Computed values

K2BiMoO4(PO4) [Ibca] | r2SCAN shifted to the HSE06 gap | static index of refraction (electronic only): 1.82 | high-frequency dielectric constant ε_∞: 3.30 | refractive index n (λ = 589 nm): 1.86 | long-wavelength Δn: 0.032 | Δn(589 nm): 0.033 | ν_d: 30
Cr4GaNiS8 [F-43m, no. 216] | r2SCAN shifted to the HSE06 gap | static index of refraction (electronic only): 3.14 | high-frequency dielectric constant ε_∞: 9.86 | refractive index n (λ = 589 nm): 4.11 | photon energy hν at the 1 per micron onset of direct absorption: 1.58 eV | calculated E_onset − E_g: 0.16 eV | photon energy hν at the 10 per micron onset of direct absorption: 1.96 eV
Ge2I6Mn [P-31m, no. 162] | r2SCAN+U+rVV10 shifted to the HSE06 gap | static index of refraction (electronic only): 2.59 | high-frequency dielectric constant ε_∞: 6.73 | refractive index n (λ = 589 nm): 2.84 | long-wavelength Δn: 0.126 | Δn(589 nm): 0.192 | ν_d: 7.9
GeLiOsTa [F-43m, no. 216] | r2SCAN shifted to the HSE06 gap | static index of refraction (electronic only): 4.24 | high-frequency dielectric constant ε_∞: 18.0 | refractive index n (λ = 589 nm): 5.68 | photon energy hν at the 1 per micron onset of direct absorption: 2.22 eV | calculated E_onset − E_g: 1.02 eV | photon energy hν at the 10 per micron onset of direct absorption: 2.24 eV
RbTcF6 [R-3m] | r2SCAN shifted to the HSE06 gap | static index of refraction (electronic only): 1.63 | high-frequency dielectric constant ε_∞: 2.65 | refractive index n (λ = 589 nm): 2.09 | long-wavelength Δn: 0.065 | Δn(589 nm): 0.402 | photon energy hν at the 1 per micron onset of direct absorption: 2.04 eV
H6Li2O6Pb [P21/c, no. 14] | r2SCAN shifted to the HSE06 gap | static index of refraction (electronic only): 1.70 | high-frequency dielectric constant ε_∞: 2.89 | refractive index n (λ = 589 nm): 1.73 | long-wavelength Δn: 0.044 | Δn(589 nm): 0.049 | ν_d: 31
Bi2CsK4Rb [P-6m2, no. 187] | r2SCAN+rVV10 shifted to the HSE06 gap | static index of refraction (electronic only): 2.91 | high-frequency dielectric constant ε_∞: 8.49 | refractive index n (λ = 589 nm): 2.60 | long-wavelength Δn: 0.344 | Δn(589 nm): 0.567 | photon energy hν at the 1 per micron onset of direct absorption: 0.47 eV
Ca3Na3O8Os [R-3m, no. 166] | r2SCAN shifted to the HSE06 gap | static index of refraction (electronic only): 2.40 | high-frequency dielectric constant ε_∞: 5.77 | refractive index n (λ = 589 nm): 2.28 | long-wavelength Δn: 0.431 | Δn(589 nm): 0.112 | photon energy hν at the 1 per micron onset of direct absorption: 1.28 eV